Calculated properties

Crystal, Symmetry, Theory, Remark, Result
ScHfCoRh, F4̄3m, r2SCAN, -, log moment slope with log volume 1.36; hydrostatic bulk modulus 148 GPa
Pr₃Si₂, P4/mbm, r2SCAN, 4f moments left out, log moment slope with log volume 2.42; hydrostatic bulk modulus 63.9 GPa
V₅MoFe₄, P4/mmm, r2SCAN, -, log moment slope with log volume 2.58; hydrostatic bulk modulus 136 GPa
CaCoC2, Amm2, r2SCAN, -, log moment slope with log volume 1.86; hydrostatic bulk modulus 104 GPa
La4Co3, R-3m, r2SCAN, -, log moment slope with log volume 1.58; hydrostatic bulk modulus 43.6 GPa
FeCo₇, Cmmm, r2SCAN, -, log moment slope with log volume 0.42; hydrostatic bulk modulus 208 GPa
Y₆AsO₁₂, R3̄, r2SCAN, -, log moment slope with log volume 0.18; hydrostatic bulk modulus 161 GPa
LaMnNi₄, Cmmm, r2SCAN, -, log moment slope with log volume 0.58; hydrostatic bulk modulus 127 GPa
SrFePdAs₂, I4̄m2, r2SCAN, -, log moment slope with log volume 0.40; hydrostatic bulk modulus 59.1 GPa
Sc5Pb3, P63/mcm, r2SCAN, -, log moment slope with log volume 9.45
Y3Fe2Si4, C2/m, r2SCAN, -, log moment slope with log volume 1.46; hydrostatic bulk modulus 97.5 GPa
CaFe₃Al₉, C2/m, r2SCAN, -, log moment slope with log volume 1.71; hydrostatic bulk modulus 101 GPa